Simulation summary

Within r2SCAN+rVV10, Li2SeCl6 in P4_2/mnm, tetragonal is found to have a total magnetic moment of 0.00 μB per formula unit.
Within HSE, FePtNi10 in C2/m, monoclinic (remark: another spin order may be lower) is found to have a total magnetic moment of 12.52 μB per formula unit.
Within r2SCANh, Ca7PbTi8Te8O48 in P312, trigonal is found to have a total magnetic moment of 0.00 μB per formula unit.
Ag4Fe2O5 in Fddd, orthorhombic was studied in r²SCAN, where its total magnetic moment equals 0.00 μB per formula unit.
Within r²SCAN, Sr3CdB8S16 in P2, monoclinic is found to have a total magnetic moment of 0.00 μB per formula unit.
K2MgCd3Bi4 in P-4m2, tetragonal was studied in r2SCAN+rVV10, where its total magnetic moment equals 0.00 μB per formula unit.
Within r²SCAN, WMoSi4 in P4/mmm, tetragonal is found to have a total magnetic moment of 0.00 μB per formula unit.
NbRe2Al in Fm-3m, cubic was studied in r²SCAN, where its total magnetic moment equals 0.00 μB per formula unit.
TaCrN2 in P4/mmm was studied in DFT-LDA (remark: another spin order may be lower), where its total magnetic moment equals 2.33 μB per formula unit.
Within r2SCAN+rVV10, KNaNdNbO5 in P4/nmm, tetragonal (remark: 4f moments left out) is found to have a total magnetic moment of 0.00 μB per formula unit.
Cd2GeSiAsP3 in P1, triclinic was studied in r²SCAN, where its total magnetic moment equals 0.00 μB per formula unit.
FeCoB in Ima2, orthorhombic was studied in HSEsol, where its total magnetic moment equals 4.53 μB per formula unit.
MnPd2Pb in Fm-3m, cubic was studied in r2SCAN+rVV10, where its total magnetic moment equals 4.43 μB per formula unit.
VPtSi in F-43m, cubic was studied in GGA-PBE (remark: another spin order may be lower), where its total magnetic moment equals 1.00 μB per formula unit.
Within vdW-DF3-opt2, tetragonal Nb5Ge3 is found to have a total magnetic moment of 0.00 μB per formula unit.
Within HSE, Gd2Pd2In in P4/mbm, tetragonal (remark: other calculations of this phase find no net moment) is found to have a total magnetic moment of 14.59 μB per formula unit.
Rh3Cu in I4/mmm, tetragonal was studied in r²SCAN, where its total magnetic moment equals 0.00 μB per formula unit.
Within r2SCANh, Cs2NaSb in P63/mmc is found to have a total magnetic moment of 0.00 μB per formula unit.
Within r2SCAN+rVV10, HfSiF8 in R-3m, rhombohedral is found to have a total magnetic moment of 0.00 μB per formula unit.
Pt2Te3 in R-3m, rhombohedral was studied in optB86b-vdW, where its total magnetic moment equals 0.00 μB per formula unit.
Within r2SCAN+rVV10, BiCu3O4 in P2_1/c, monoclinic is found to have a total magnetic moment of 0.00 μB per formula unit.
Within r²SCAN, TaWB2 in P6_3/mmc, hexagonal is found to have a total magnetic moment of 0.00 μB per formula unit.
CeFe4Al8 in I4/mmm, tetragonal was studied in r²SCAN, where its total magnetic moment equals 0.29 μB per formula unit.
Fe4Ga3Ge in R3, rhombohedral was studied in WC (remark: another spin order may be lower), where its total magnetic moment equals 7.18 μB per formula unit.